Co3Rh4Be3 (P4/mmm) (double counting: fixed, bands: pbesol, kelvin: 600) was studied in PBEsol+DMFT at 600 K with a fixed double counting, where its magnetic ions' share of the states at the poorer edge of the gap by DMFT, taken as 0 if there is no gap or a wide band sets it equals 0.00 %.

Co2PdAl4 (I4/mmm) (double counting: fixed, kelvin: 600) was studied in r2SCAN+DMFT at 600 K with a fixed double counting, where its magnetic ions' share of the states at the poorer edge of the gap by DMFT, taken as 0 if there is no gap or a wide band sets it equals 0.00 %.

Within r2SCAN+DMFT at 600 K with a fixed double counting, Fe3Ni2Cu3 (P4/mmm) (double counting: fixed, bands: r2scan, kelvin: 600) is found to have a magnetic ions' share of the states at the poorer edge of the gap by DMFT, taken as 0 if there is no gap or a wide band sets it of 0.00 %.

Within PBEsol+DMFT at 600 K with U = 3.1 eV and J = 0 eV, Sr4Nb3O10 (I4/mmm) (u: 3.1, j: 0.0, double counting: following, bands: pbesol, kelvin: 600) is found to have a magnetic ions' share of the states at the poorer edge of the gap by DMFT, taken as 0 if there is no gap or a wide band sets it of 0.00 %.

Li4ZnTi8V4N17 (I4/m) (double counting: fixed, bands: r2scan, kelvin: 600) was studied in r2SCAN+DMFT at 600 K with a fixed double counting, where its magnetic ions' share of the states at the poorer edge of the gap by DMFT, taken as 0 if there is no gap or a wide band sets it equals 0.00 %.

Within r2SCAN+DMFT at 600 K with a fixed double counting, ZrNbMn4 (R3m) (double counting: fixed, bands: r2scan, kelvin: 600) is found to have a magnetic ions' share of the states at the poorer edge of the gap by DMFT, taken as 0 if there is no gap or a wide band sets it of 0.00 %.

Within PBEsol+DMFT at 600 K with a fixed double counting, Co3GaGe2 (P6/mmm) is found to have a magnetic ions' share of the states at the poorer edge of the gap by DMFT, taken as 0 if there is no gap or a wide band sets it of 0.00 %.

Ti8Co2CuC8 (I4/mmm) (double counting: fixed, bands: r2scan, kelvin: 600) was studied in r2SCAN+DMFT at 600 K with a fixed double counting, where its magnetic ions' share of the states at the poorer edge of the gap by DMFT, taken as 0 if there is no gap or a wide band sets it equals 0.00 %.

Within r2SCAN+DMFT at 600 K with a fixed double counting, CaCu5-type YFe5 (double counting: fixed, kelvin: 600) is found to have a magnetic ions' share of the states at the poorer edge of the gap by DMFT, taken as 0 if there is no gap or a wide band sets it of 0.00 %.

Within PBEsol+DMFT at 600 K, BiCo2O6 (P-31m) is found to have a magnetic ions' share of the states at the poorer edge of the gap by DMFT, taken as 0 if there is no gap or a wide band sets it of 0.00 %.

lacunar spinel GaNb4S8 was studied in PBEsol+DMFT at 600 K with a fixed double counting, where its magnetic ions' share of the states at the poorer edge of the gap by DMFT, taken as 0 if there is no gap or a wide band sets it equals 0.00 %.

Within PBEsol+DMFT at 600 K with a fixed double counting, Fe2MoAl (Fm-3m) is found to have a magnetic ions' share of the states at the poorer edge of the gap by DMFT, taken as 0 if there is no gap or a wide band sets it of 0.00 %.

Cs2V4O9 (I-42d) (j: 0.1, double counting: following, bands: pbesol, kelvin: 600) was studied in PBEsol+DMFT at 600 K with J = 0.1 eV, where its magnetic ions' share of the states at the poorer edge of the gap by DMFT, taken as 0 if there is no gap or a wide band sets it equals 0.00 %.

V2Te3 (R-3c) was studied in r2SCAN+DMFT at 600 K with a fixed double counting, where its magnetic ions' share of the states at the poorer edge of the gap by DMFT, taken as 0 if there is no gap or a wide band sets it equals 0.00 %.

Fe3AlC (R-3m) (double counting: fixed, bands: pbesol, kelvin: 600) was studied in PBEsol+DMFT at 600 K with a fixed double counting, where its magnetic ions' share of the states at the poorer edge of the gap by DMFT, taken as 0 if there is no gap or a wide band sets it equals 0.00 %.

Within PBEsol+DMFT at 600 K with a fixed double counting, half-Heusler FeTiTe is found to have a magnetic ions' share of the states at the poorer edge of the gap by DMFT, taken as 0 if there is no gap or a wide band sets it of 0.00 % and a mean lasting moment of the Fe atoms by DMFT of 0.00 μB.